Computed values

Within r²SCAN+rVV10, C2H6N6O2 (Cc) is found to have an energy above hull of 320 meV/atom, a cohesive energy of 4.19 eV/atom and a density of 1.75 g/cm³.

VCs2At5 (#42) was studied in r²SCAN+rVV10, where its energy above hull equals 61 meV/atom, its density equals 5.65 g/cm³ and its formation energy with spin-orbit coupling equals -0.887 eV/atom.

PaKRb2I8 (#2) was studied in r²SCAN+rVV10, where its energy above hull equals 27 meV/atom, its cohesive energy equals 3.11 eV/atom, its density equals 4.39 g/cm³ and its formation energy with spin-orbit coupling equals -1.350 eV/atom.

When AlBeNa4Si4O12Cl (I-4) is measured, the density is 2.36 g/cm³ (tugtupite, calculated from lattice constants, X-ray cell). Within r²SCAN, tugtupite (AlBeNa4Si4O12Cl) is found to have an energy above hull of 0.0 meV/atom, a cohesive energy of 5.70 eV/atom and a density of 2.36 g/cm³.

Within r²SCAN, Ag2RaGeS4 (#121) is found to have an energy above hull of 0.0 meV/atom, a cohesive energy of 3.77 eV/atom, a density of 5.45 g/cm³ and a formation energy with spin-orbit coupling of -0.903 eV/atom.

C14H20Cl2N4O4 (P-1) was studied in r²SCAN+rVV10, where its energy above hull equals 317 meV/atom, its cohesive energy equals 4.49 eV/atom and its density equals 1.51 g/cm³.

Within r²SCAN+U, NbFeF6 (#2) is found to have an energy above hull of 2 meV/atom and a density of 3.82 g/cm³.

Within r²SCAN+rVV10, Y2SiI2 (#166) is found to have an energy above hull of 0.0 meV/atom, a cohesive energy of 4.63 eV/atom, a density of 4.73 g/cm³ and a formation energy with spin-orbit coupling of -1.340 eV/atom.

ZnLa7Cl12 (#148) was studied in r²SCAN+rVV10, where its energy above hull equals 76 meV/atom, its cohesive energy equals 4.62 eV/atom and its density equals 4.04 g/cm³.

CrK2RbH6 (#225) was studied in r²SCAN, where its energy above hull equals 32 meV/atom, its cohesive energy equals 2.26 eV/atom and its density equals 2.26 g/cm³.

Within r²SCAN, ZnPbLi2O4 (#10) is found to have an energy above hull of 45 meV/atom, a cohesive energy of 3.90 eV/atom, a density of 6.89 g/cm³ and a formation energy with spin-orbit coupling of -1.522 eV/atom.

MnDyCsCl6 (#149) was studied in r²SCAN+U+rVV10 (remark: 4f levels left out), where its energy above hull equals 45 meV/atom, its density equals 3.12 g/cm³ and its net moment without 4f moments equals 5 μB per formula unit.

SrPdPt2O6 (Cmmm) was studied in r²SCAN, where its energy above hull equals 1 meV/atom, its cohesive energy equals 4.61 eV/atom, its density equals 9.18 g/cm³ and its formation energy with spin-orbit coupling equals -1.202 eV/atom.

Experimentally, PbS (Fm-3m) has a cohesive energy of 570 kJ/mol (heats of formation), a density of 7.5 g/cm³ (300 K) and a formation enthalpy of -100 kJ/mol (298 K). Within r²SCAN+rVV10, PbS (#11) is found to have an energy above hull of 98 meV/atom, a cohesive energy of 3.66 eV/atom, a density of 6.82 g/cm³ and a formation energy with spin-orbit coupling of -0.473 eV/atom.

NbAg3Te4 (#215) was studied in r²SCAN+rVV10, where its energy above hull equals 9 meV/atom, its cohesive energy equals 3.54 eV/atom, its density equals 6.05 g/cm³ and its formation energy with spin-orbit coupling equals -0.245 eV/atom.

Within r²SCAN, PtNa6F12 (#2) is found to have an energy above hull of 33 meV/atom, a cohesive energy of 3.50 eV/atom, a density of 3.63 g/cm³ and a formation energy with spin-orbit coupling of -2.318 eV/atom.

KCuH2Se2O6Cl (#13) was studied in r²SCAN, where its energy above hull equals 0.0 meV/atom, its cohesive energy equals 3.60 eV/atom and its density equals 3.45 g/cm³.

Within r²SCAN+rVV10, FrAuCl4 (C2/c) is found to have an energy above hull of 0.0 meV/atom, a density of 5.00 g/cm³ and a formation energy with spin-orbit coupling of -1.196 eV/atom.

Within r²SCAN+rVV10, CrRbTe2 (#164) is found to have an energy above hull of 0.0 meV/atom, a cohesive energy of 3.19 eV/atom, a density of 5.32 g/cm³ and a formation energy with spin-orbit coupling of -0.788 eV/atom.

PdCuRbF5 (#74) was studied in r²SCAN+U, where its energy above hull equals 14 meV/atom and its density equals 4.69 g/cm³.

MgTiPd2Bi2 (I-42d) was studied in r²SCAN, where its energy above hull equals 0.0 meV/atom, its cohesive energy equals 3.68 eV/atom, its density equals 9.00 g/cm³ and its formation energy with spin-orbit coupling equals -0.442 eV/atom.

Within r²SCAN+rVV10, Ga2InAgCl8 (#147) is found to have an energy above hull of 17 meV/atom, a cohesive energy of 3.11 eV/atom and a density of 3.44 g/cm³.

UMg2Rb3Se6 (#12) was studied in r²SCAN+rVV10, where its energy above hull equals 0.0 meV/atom, its cohesive energy equals 3.84 eV/atom, its density equals 4.99 g/cm³ and its formation energy with spin-orbit coupling equals -1.490 eV/atom.

SnInF3 (#11) was studied in r²SCAN+rVV10, where its energy above hull equals 106 meV/atom, its cohesive energy equals 3.92 eV/atom, its density equals 5.27 g/cm³ and its formation energy with spin-orbit coupling equals -2.157 eV/atom.

BaB12H12 (#159) was studied in r²SCAN, where its energy above hull equals 0.0 meV/atom, its cohesive energy equals 4.58 eV/atom and its density equals 1.71 g/cm³.

NaYTeSe (R3m) was studied in r²SCAN+rVV10, where its energy above hull equals 16 meV/atom, its cohesive energy equals 4.44 eV/atom, its density equals 4.71 g/cm³ and its formation energy with spin-orbit coupling equals -1.765 eV/atom.

When CaP2O6 (phase not stated) is measured, the density is 2.82 g/cm³ (298 K). Within r²SCAN, CaP2O6 (#9) is found to have an energy above hull of 18 meV/atom, a cohesive energy of 5.58 eV/atom and a density of 2.85 g/cm³.

Within r²SCAN+rVV10, NpTl2GeSe4 (#10) is found to have an energy above hull of 44 meV/atom, a cohesive energy of 3.90 eV/atom, a density of 7.68 g/cm³ and a formation energy with spin-orbit coupling of -0.799 eV/atom.

FeGeF6 (#2) was studied in r²SCAN+U, where its energy above hull equals 0.0 meV/atom and its density equals 4.12 g/cm³.

Within r²SCAN+U, SnZrCrO6 (#102) is found to have an energy above hull of 109 meV/atom, a density of 5.76 g/cm³ and a formation energy with spin-orbit coupling of -2.517 eV/atom.

Al3Ca2O6F (#2) was studied in r²SCAN, where its energy above hull equals 10 meV/atom, its cohesive energy equals 6.17 eV/atom and its density equals 3.05 g/cm³.

InCrB2F8 (#12) was studied in r²SCAN+U, where its energy above hull equals 102 meV/atom and its density equals 3.18 g/cm³.